First-principles data

crystal	space group	method	shifted height of the branch point above the conduction-band bottom [eV]
Sr5Ga6O14	P21/c	derived from HSE06 and from an estimate of the branch point (r2SCAN)	-1.313